Calculated properties

We ran DFT-r2SCAN on Sc4GaSe2S (space group P2/m) and found that its 3d-projected electron count per Sc site in the occupied bands is 1.9, its DOS-weighted average of E − EF over occupied Sc 3d states is -2.85 eV, its 4s-projected electron count per Ga site in the occupied bands is 1.3, its DOS-weighted average of E − EF over occupied Ga 4s states is -6.40 eV, its 4p-projected electron count per Ga site in the occupied bands is 2.7 and its DOS-weighted average of E − EF over occupied Ga 4p states is -1.59 eV. When Li10B14O25Cl2 (space group F23) is calculated with DFT-r2SCAN (remark: signs depend on the cell's orientation), the second-harmonic generation coefficient d14 is -0.09 pm/V. When P6222 NbGe2(10-11) on Cmcm TlI(010) is calculated with r2SCAN+rVV10 (remark: this method failed a lab check: work of separation), the work of interfacial separation is 0.597 J/m2. We ran HSE06 + spin-orbit coupling on AgZn2GaTe4 (space group I-42m) and found that its intrinsic a-axis conductivity normalised by the relaxation time τ at 900 K is 0.00034 ×10¹⁸ per Ω m s and its σc/τ (undoped, 900 K) is 0.00034 ×10¹⁸ per Ω m s. When Sc on Hf's site next to Si on Hf's site in HfO2 (space group Pca21) is calculated with PBE0 (remark: the host may rearrange around Sc_Hf–Si_Hf(+1)), the binding energy ((Sc_Hf-Si_Hf)• from Sc_Hf× + Si_Hf•, positive = bound) is 0.26 eV. When In2BP3 (space group I-4m2) ((001) plane strained biaxially by -2.4%) is calculated with DFT-PBEsol, the lowest q = 0 optical phonon frequency ν_opt (minus sign if imaginary) is 46.07 cm-1. We ran DFT-r2SCAN on ScInN2 (space group C2/m) and found that its conduction-band effective mass is 0.48 m₀. When a N atom occupying a Se lattice site in TeSe5 (space group C2) (4c site at fractional coordinates (0.11, 0.61, 0.34), growth optimized for forming this defect) is calculated with r2SCAN+rVV10 with HSE06 band edges, the defect formation energy of the +1 charge state for EF at the valence band edge is 3.75 eV, the defect formation energy of the 0 charge state for EF at the valence band edge is 3.59 eV and the defect formation energy of the -1 charge state for EF at the valence band edge is 4.04 eV.